HSE06+D3 gives Cu3 La1 S2 Se1 (Pnma) a volume of the conventional unit cell (28 atoms) of 486.4 Å³.

r²SCAN+D3(BJ)-ATM gives AuInS2 (Pmn21) a unit cell volume (Z = 2) of 197.5 Å³.

DFT (LDA) gives Ga3 In2 P3 Se2 Te1 (Pmm2) a unit cell volume of 264.8 Å³ and a number of formula units Z of 1.

r²SCAN+D3(BJ) gives As1 Cd2 Cu3 O6 (C2/m) a volume of the unit cell of 308.1 Å³ and a number of formula units Z of 2.

PBE+D3 gives Mg3ZnO4 (P4/mmm) a cell volume V of 76.19 Å³ and a number of atoms in the cell of 8.

DFT (PBEsol) predicts that Au2 In3 Pd1 Sn1 (P-1) has a unit-cell volume (Z = 2) of 304.7 Å³ and a volume per atom of 21.76 Å³.

hybrid DFT (HSE06) gives V2WRh (P4/mmm) a conventional cell volume of 55.45 Å³ and a number of atoms in the cell of 4.

PET-OMAD-S (machine-learned potential) gives As2 Ga1 In3 P2 (Pmm2) a conventional cell volume (8 atoms) of 202.8 Å³ and a volume per atom of 25.35 Å³.

DFT (PBEsol) gives NiAs-type PtSn (P6_3/mmc) a cell volume V of 80.15 Å³, a number of formula units Z of 2 and a volume per atom of 20.04 Å³.

DFT (LDA) predicts that BaWO3 (Pm-3m) has a cell volume (5 atoms) of 63.95 Å³.

DFT (r2SCAN) predicts that Y6AgIn5 (Cmmm) has a unit cell volume (24 atoms) of 627.6 Å³ and a volume per atom of 26.15 Å³.

MACE-MPA-0 (machine-learned potential) predicts that KAuF6 (R-3m) has a volume of the conventional unit cell (hexagonal axes, 24 atoms) of 438.9 Å³ and a volume per atom of 18.29 Å³.

DFT (r2SCAN) predicts that Bi2 Ca4 O9 (P-3c1) has a cell volume V (Z = 2) of 433.5 Å³.

MACE-MPA-0 (machine-learned potential) predicts that Pb2 S3 Sn2 Te1 (Pmmm) has a unit cell volume of 226.2 Å³, a number of atoms in the cell of 8 and a volume per atom of 28.27 Å³.

DFT (r2SCAN) predicts that Cd2 Cl1 Sb1 (R-3m) has a unit cell volume (hexagonal axes, 12 atoms) of 321.4 Å³ and a volume per atom of 26.78 Å³.

r²SCAN+rVV10 gives Ag1 Hf1 In1 S4 (P2/m) a volume of the conventional unit cell (7 atoms) of 155.2 Å³.

SevenNet-l3i5 (machine-learned potential) predicts that Cu2 S3 Sn1 (Cm) has a cell volume of 495.5 Å³, a number of atoms in the cell of 24 and a volume per atom of 20.65 Å³.

rSCAN predicts that Cu1 La1 Sb1 (P6_3/mmc) has a unit-cell volume (Z = 2) of 148.5 Å³.

DFT (r2SCAN) predicts that YMo6Se8 (R-3) has a unit cell volume (hexagonal axes, Z = 3) of 927.0 Å³.

DFT (PBE) predicts that Pt1 Sn1 Zr1 (F-43m) has a conventional cell volume (12 atoms) of 263.5 Å³ and a volume per atom of 21.96 Å³.

DFT (r2SCAN) gives ScHfPtZn (F-43m) a cell volume (16 atoms) of 288.5 Å³.

DFT (r2SCAN) predicts that Ca3 F14 H4 O12 Tm12 (P-3m1) has a cell volume V (45 atoms) of 559.8 Å³.

SOGGA predicts that FePt5 (Cmmm) has a volume of the unit cell of 172.5 Å³ and a number of atoms in the cell of 12.

MACE-MPA-0 (machine-learned potential) gives Co1 Ni2 Ru1 Si2 (Pmn2_1) a volume of the unit cell (12 atoms) of 138.4 Å³.